Compound, Space group, System, Method, Remark, Result, observed
CsTmS2, R-3m, "Tm vacancy, in the growth that favours it most", r2SCAN+rVV10 with HSE06 band edges, further charges may be stable, formation energy with the Fermi level at midgap 3.11 eV, -
amorphous Al2O3, -, "interstitial O, mean over sites", DFT-HSE06, this method failed its lab check; a learned potential made the glass, (0/−2) defect level above the top of the valence band 1.96 eV; (0/−2) defect level below the bottom of the conduction band 3.50 eV, -
trigonal MgRu2O6, "P321, trigonal", -, DFT-r2SCAN, -, shear modulus 123 GPa; Young's modulus E 310 GPa; Poisson's ratio σ 0.26; crystallographic density Dx 5.87 g/cm³; bulk modulus −V(∂P/∂V) 218 GPa; A^U 0.58, -
tetragonal Ba2TaSnO6, "P4/mmm, tetragonal", "uniaxial strain ∥ [110]: +1.5%, transverse dimensions constant", DFT-PBEsol, without LO-TO splitting, maximum zone-center phonon frequency (no LO-TO splitting) 656 1/cm, -
La2Th2Pu, R-3m, -, r2SCAN+rVV10, -, crystallographic density Dx 10.11 g/cm³; cohesive energy (E_coh) 4.94 eV per atom; DOS at EF 1.273 per eV per atom, -
trigonal Ti3VC2P2, "P3m1, trigonal", -, DFT-r2SCAN, -, crystallographic density Dx 4.791 g/cm³; average nearest-neighbor distance 2.222 angstrom; cell parameter a 3.153 angstrom; c lattice constant 11.29 angstrom; average distance from the P site to the atoms in its nearest-neighbour shell 2.705 angstrom, -
rhombohedral CdO, "R3m, rhombohedral", "Cu replacing Cd (CuCd) (site 2 of 3), 1 of 21 replaced", DFT-HSE06, -, computed widest band gap in the vicinity of the Fermi level 0.880 eV; computed highest occupied to lowest unoccupied eigenvalue gap 0.880 eV; net μ_spin per cell 1 μB; maximum local spin moment 0.802 μB, undoped CdO (Fm-3m): optical gap 2.5 eV (direct)
AlGa3O6, R3, +1% biaxial strain in the (0001) plane, CHGNet 0.3.0 (machine-learned potential), -, strain energy Es 2.429 meV atom⁻¹; mean in-plane stress (negative in compression) 3.909 GPa, -
orthorhombic Sr2CaP4, "Fdd2, orthorhombic", absolute temperature 600 K, r2SCAN+rVV10, -, κL along a in a single 100 nm grain 0.97 W/m-K; intragrain lattice thermal conductivity along b for a grain size of 100 nm 0.78 W/m-K; c-axis lattice thermal conductivity of a single 100 nm grain 0.99 W/m-K, -
monoclinic RbK3Sb2O5, "Cm, monoclinic", -, DFT-r2SCAN, -, number of 4p electrons per rubidium atom in filled states 6.0; mean energy of the filled rubidium 4p states measured from the valence band edge -10.09 eV; number of 3p electrons per potassium atom in filled states 6.0; mean energy of the filled potassium 3p states measured from the valence band edge -12.49 eV; number of 5s electrons per antimony atom in filled states 1.3; mean energy of the filled antimony 5s states measured from the valence band edge -6.23 eV, -
orthorhombic Rb3ClF2, "Immm, orthorhombic", -, r2SCAN+rVV10, -, n-type DOS effective mass 0.49 m₀; effective density of states for electrons at T = 300 K 8.6e+18 per cm³; energy distance from the lowest conduction band to the next 1.81 eV; effective mass of a hole (m*h) 3.0 m₀; mh* (DOS) 5.8 m₀; effective density of states at the valence band edge at 300 K 3.5e+20 per cm³, -
orthorhombic ScPd3Cu2, "Cmmm, orthorhombic", -, DFT-r2SCAN, -, number of 3d electrons per scandium atom in filled states 1.7; centre of gravity of the occupied Sc 3d states with respect to the Fermi energy -3.04 eV; number of 4d electrons per palladium atom in filled states 9.4; centre of gravity of the occupied Pd 4d states with respect to the Fermi energy -3.36 eV; number of 3d electrons per copper atom in filled states 9.8; centre of gravity of the occupied Cu 3d states with respect to the Fermi energy -2.38 eV, -
orthorhombic MgAg4Al, "Amm2, orthorhombic", -, DFT-r2SCAN, -, Ag 4d contribution to N(EF) in states per eV per Ag atom 0.045; Al 3p contribution to N(EF) in states per eV per Al atom 0.59, -
L21 VMn2Si, -, P = 7.5 GPa, DFT-HSE06, -, softest optical mode frequency at q = 0 (negative if unstable) 275.6 1/cm, -
CuAu-ordered CuInTe2, P-4m2, -, r2SCAN+rVV10, -, electron effective mass 0.12 m₀, "CuInTe2 (I-42d): electron mass 0.155 m_e (density-of-states, donor degeneracy factor 1/2 assumed, carrier concentration vs temperature)"
Ba4HfTi3O12, I4mm, holes, HSE06 + spin-orbit coupling, -, thermoelectric power at 600 K and a carrier density of 1e+18 cm⁻³ 730 μV K⁻¹; thermoelectric power at 600 K and a carrier density of 1e+19 cm⁻³ 532 μV K⁻¹; thermoelectric power at 600 K and a carrier density of 1e+20 cm⁻³ 336 μV K⁻¹; thermoelectric power at 600 K and a carrier density of 1e+21 cm⁻³ 158 μV K⁻¹, -
tetragonal LaLuAl2O6, "P4/mmm, tetragonal", P = 6 GPa, DFT-HSE06, -, V/N 10.0 Å³/atom, -
cubic La3Al2B3O12, "Ia-3d, cubic", -, DFT-r2SCAN, -, V/N 10.3 Å³/atom, -
orthorhombic Fe4Co3PdB4, "Amm2, orthorhombic", +3.6% shear deformation between [100] and [010], PET-OMat-S (machine-learned potential), -, strain energy Es 3.747 meV atom⁻¹; shearing stress 3.562 GPa, -
monoclinic CoInRu4, "Pm, monoclinic", using the CoInNi4 cell parameters, DFT-PBEsol, -, average DOS within approximately ±0.2 eV of the Fermi level 1.058 states/eV per atom, -
tetragonal Ba2HgTe2F2, "P-4m2, tetragonal", -, r2SCAN+rVV10, -, me* (∥ ab) 0.25 m₀; c-axis electron effective mass 0.62 m₀, -
monoclinic Hg(NO3)(OH), "P21/c, monoclinic", electron transport, HSE06 + spin-orbit coupling, -, peak thermoelectric power factor per relaxation time at 300 K 3.5 ×10¹⁰ W/(m K² s); peak thermoelectric power factor per relaxation time at 600 K 9.6 ×10¹⁰ W/(m K² s); peak thermoelectric power factor per relaxation time at 900 K 17 ×10¹⁰ W/(m K² s), -
orthorhombic NiSbO2, "C2221, orthorhombic", ferromagnetic configuration, DFT-PBEsol, -, V/N 13.3 Å³/atom, -
trigonal Hf3NbCN3, "P3m1, trigonal", -, DFT-r2SCAN, -, phonon-limited basal-plane resistivity at 300 K 86.42 μΩ-cm; ρph(300 K) along c 36.94 μΩ-cm; electron-phonon coupling constant λ 0.498; electron mean free path at 300 K 4.466 nm, -
monoclinic Y2AuGe2, "C2/m, monoclinic", -, DFT-r2SCAN, -, number of 4d electrons per yttrium atom in filled states 2.1; centre of gravity of the occupied Y 4d states with respect to the Fermi energy -2.45 eV; number of 5d electrons per gold atom in filled states 9.5; centre of gravity of the occupied Au 5d states with respect to the Fermi energy -5.53 eV; number of 4s electrons per germanium atom in filled states 1.4; centre of gravity of the occupied Ge 4s states with respect to the Fermi energy -9.03 eV, -
orthorhombic SrGa, "Cmcm, orthorhombic", -, DFT-r2SCAN, -, density of states at the Fermi level 0.86 per eV per atom, -
cubic ordered Hg0.25Cd0.75Se, "P-43m, cubic", -, r2SCAN+rVV10, -, compression modulus 54 GPa, -
hexagonal Ba3Zn2Ga4, "P-6m2, hexagonal", -, DFT-r2SCAN, "metallic, and in good metals electrons carry most of the heat", B/G ratio 1.95; longitudinal acoustic velocity 3.52 km s⁻¹; shear wave velocity 1.94 km s⁻¹; average sound speed v_avg 2.16 km s⁻¹; Debye temperature 210 K; minimum lattice thermal conductivity 0.44 W/m-K, -
hexagonal Sn2N2Se, "P63/mmc, hexagonal", -, SevenNet-l3i5 (machine-learned potential), -, V/N 16.4 Å³/atom, -
orthorhombic BaCo(PO4)F, "P212121, orthorhombic", -, r2SCAN+U, -, elastic tensor component C11 97.2 GPa; elastic tensor component C12 60.0 GPa; elastic tensor component C13 55.5 GPa; elastic tensor component C22 139 GPa; elastic tensor component C23 56.8 GPa; elastic tensor component C33 120 GPa, -
tetragonal W2IrPt(110) slab, "P4/mmm, tetragonal", 3.9 Å thick film, DFT-HSE06, -, computed electronic band gap 0.00 eV, -
monoclinic Sn2Te5, "C2/m, monoclinic", -, DFT-r2SCAN, -, crystallographic density Dx 6.46 g/cm³; energy relative to competing phases 51 meV atom⁻¹; cohesive energy (E_coh) 2.66 eV per atom; DOS at EF 0.23 per eV per atom, -